First-principles data

With r²SCAN+rVV10, we obtain for triclinic Sr3LaBi4Cu2O12 in P1 a spin polarisation P(E_F) of 1 %.
Calculations on rhombohedral MgNi4O8 in R-3m (evaluated at temperature T = 600 K) with r²SCAN+U yield a median velocity of phonons carrying heat along the best-conducting direction of 3.9 km/s and a median lifetime of heat-carrying phonons along the direction of highest thermal conductivity of 5.2 ps.
Calculations on Hf10VSb5 in I422 with r2SCAN meta-GGA yield an electric field gradient (EFG) V_zz at vanadium nuclei of 4.73 ×10²¹ V/m², a V quadrupolar asymmetry parameter η_Q of 0.01, a V quadrupolar coupling constant C_Q (absolute value) of 5.94 MHz and a frequency of the uppermost V NQR line of 1.27 MHz.
Calculations on a film of I4mm Pb2ZrTiO6 (110) [perovskite (100)] on Pnma Sb2Se3 (100) with r²SCAN+rVV10 yield a work of separation per unit area of 0.39 J m-2, a shortest interatomic distance across the interface of 2.80 Å and an interface dipole Δ of 0.30 eV.